DFT results

HfNb$_3$WC$_5$ (space group R3m), vanadium at the Hf position, 1 in every 4 substituted / HSE (remark: doubtful: the cells may differ in a second way, such as a distortion that only some of them made, so their differences needn't come from the stated change) / average DOS within approximately ±0.4 eV of the Fermi level: 0.285 states/eV per atom
HfZn$_2$Ga (space group F222) / rMS-RPBEl / average DOS within approximately ±0.4 eV of the Fermi level: 0.638 states/eV per atom
MoPt3 (space group P4/mmm), neutral Pt vacancy (next to 12 Pt), 36-atom cell / DFT-LDA / average DOS within approximately ±0.4 eV of the Fermi level: 0.878 states/eV per atom
Zr10AlSnSb4 (space group C2), neutral Sb interstitial, 32-atom cell / GGA-PBEsol / average DOS within approximately ±0.4 eV of the Fermi level: 0.689 states/eV per atom
ScCu5Ga7 (space group Cm), Si substituting for Ga (next to 4 Cu, 9 Ga and 1 Sc), 1 in 14 / SG4 / average DOS within approximately ±0.4 eV of the Fermi level: 0.267 states/eV per atom
Zn3Al (space group P4/mmm), neutral Zn vacancy (next to 4 Al and 8 Zn), 32-atom cell / HSE (remark: doubtful) / average DOS within approximately ±0.4 eV of the Fermi level: 0.246 states/eV per atom
W$_3$Ta$_2$NbPt$_6$ (space group C2/m) / v2-sregTM / average DOS within approximately ±0.4 eV of the Fermi level: 0.660 states/eV per atom
NiCuZnAl (space group P4mm), Sn substituting for Al, 1 in 8 / GGA-PBEsol / average DOS within approximately ±0.4 eV of the Fermi level: 0.348 states/eV per atom
Cr$_2$GaN (space group R3m), non-spin-polarized / r²SCAN / average DOS within approximately ±0.4 eV of the Fermi level: 1.043 states/eV per atom / energy relative to the FM-initialized state: 402.7 meV per Cr atom
TiCo (space group Pm-3m), W substituting for Co, 1 in 16 / r²SCAN / average DOS within approximately ±0.4 eV of the Fermi level: 0.602 states/eV per atom / spin polarisation of the electronic states near the Fermi level: 62.79 % / maximum local spin moment: 1.311 Bohr magnetons
Nb$_2$Co$_4$AlGa (space group P4/mmm), P4/mmm site ordering, fraction of unlike pairs = 67% / r²SCAN / average DOS within approximately ±0.4 eV of the Fermi level: 0.403 states/eV per atom / spin polarisation of the electronic states near the Fermi level: 82.04 % / maximum local spin moment: 1.171 Bohr magnetons / energy relative to the P4/mmm ordering with 100% unlike pairs: 164.0 meV atom⁻¹
NaPoSe$_2$ (space group I4$_1$/amd) / MS2 / average DOS within approximately ±0.4 eV of the Fermi level: 0.211 states/eV per atom